[r2SCAN meta-GGA] TaW4Mo (space group No. 164): E_above_hull = 9 meV atom⁻¹, crystal binding energy relative to isolated atoms = 7.65 eV atom⁻¹, density of states at the Fermi level = 0.35 per eV per atom, γ_band = 4.92 mJ/(mol K²), ρ_calc = 17.37 g cm⁻³, formation enthalpy with spin-orbit coupling = -0.075 eV atom⁻¹
[r2SCAN meta-GGA] LaMgAg4In2 (space group No. 166): E_above_hull = 63 meV atom⁻¹, crystal binding energy relative to isolated atoms = 3.00 eV atom⁻¹, density of states at the Fermi level = 0.47 per eV per atom, γ_band = 8.88 mJ/(mol K²), ρ_calc = 7.89 g cm⁻³